DFT results

When L12 NaPb3 is calculated with r²SCAN, the interband imaginary permittivity ε″ at 0.5 eV is 38, the interband imaginary permittivity ε″ at 0.75 eV is 47, the interband imaginary permittivity ε″ at 1 eV is 38, the interband imaginary permittivity ε″ at 1.25 eV is 38, the interband imaginary permittivity ε″ at 1.5 eV is 51 and the interband imaginary permittivity ε″ at 2 eV is 16.
We ran HSE06 on ordered In0.6Al0.4P0.6As0.4 (Imm2) (-1% isotropic strain within the (001) plane) and found that its lowest zone-centre optic mode frequency (negative when imaginary) is 49.30 1/cm.
When RuO2 (ruthenia) (Pbcn) is calculated with r²SCAN, the Drude plasma frequency is 0.88 eV, the RMS Fermi velocity is 1.46 ×10⁵ m/s, the ρ0 × λ is 107 ×10⁻¹⁶ Ω m², the min. plasma freq. is 0.44 eV, the largest principal plasma frequency is 1.30 eV and the best-axis ρλ is 52.8 ×10⁻¹⁶ Ω m². As measured, RuO2 (P42/mnm) has a plasma energy of 5.22 eV (Drude term of Drude-Lorentz fit, bulk).
We ran PBEsol on LiGaGeO4 (I-4) (remark: doubtful) and found that its hole effective mass (harmonic mean over directions) is 4.958 m_e.
When In6MgO12W (P-1) is calculated with r2SCAN+U (remark: without LO-TO splitting), the ω_max(Γ) is 696 1/cm.
We ran r2SCAN+rVV10 with HSE06 band edges on AlGaAs2(100) [zincblende (110)] deposited on La2O2Te(101) and found that its valence-band offset (AlGaAs2 minus La2O2Te) is -1.21 eV and its conduction-band offset (AlGaAs2 minus La2O2Te) is -2.07 eV.
When AlMoNbTi (P4mm) is calculated with PBEsol, the lowest zone-centre optic mode frequency (negative when imaginary) is 156.8 1/cm.
When Zn vacancy in AgZn2InS4 (I-42m) is calculated with HSE06 (remark: further charges may be stable), the (0/2+) CTL above the VBM is 0.34 eV, the (0/2+) CTL below the CBM is 1.84 eV, the (2-/0) CTL above the VBM is 0.86 eV and the (2-/0) CTL below the CBM is 1.32 eV.
When Cl4Cs2I2W (I4/mmm) is calculated with r2SCAN+U+rVV10, the Cs-site Vzz is 4.19 ×10²¹ V/m², the EFG asymmetry (Cs) is 0.00, the modulus of the cesium nuclear quadrupole coupling e²Qq/h is 0.348 MHz, the highest NQR transition frequency for Cs is 0.075 MHz, the W-site Vzz is -19.2 ×10²¹ V/m² and the EFG asymmetry (W) is 0.00.
We ran r²SCAN on AlTe2Zr6 (P-62m) and found that its electronic DOS at the Fermi energy is 0.76 per eV per atom.
We ran r²SCAN on AlFe2Mn (I4mm) and found that its logarithmic derivative of the magnetic moment with respect to volume is 1.03 and its bulk modulus (K) is 114 GPa.
When interstitial strontium in SrB2O4 (strontium metaborate) (Pbcn) (at the chemical potential limit most favorable to the defect) is calculated with r2SCAN with HSE06 band edges (remark: further charges may be stable), the E_form (EF at midgap) is 2.91 eV.
We ran HSE06 on CsCl-type AlPd (in the unit cell of PdGa) and found that its elastic stiffness c44 is 73.83 GPa, its isotropic Poisson ratio (VRH) is 0.336, its polycrystalline longitudinal sound velocity is 5.293 km/s, its polycrystalline shear wave velocity is 2.629 km/s and its Debye temperature derived from elastic moduli is 358.6 K.
We ran r²SCAN on AgF4Y (I41md) and found that its splitting of the top two valence bands is 0.00 eV.
We ran r2SCAN+U shifted to the HSE06 gap on Ba3O9Ti4 (C2) and found that its computed absorption onset relative to the band gap is 0.04 eV, its photon energy at which the direct absorption coefficient reaches 10 μm⁻¹ is 2.04 eV, its 589 nm absorption coefficient due to k-conserving transitions is 14 per μm and its ideal solar conversion efficiency of a 0.5 micron thick PV cell without phonon-assisted absorption is 26.7 %.
When CoIn2Pd3Se6 (P-3m1) is calculated with r²SCAN, the electronic DOS at the Fermi energy is 0.20 per eV per atom.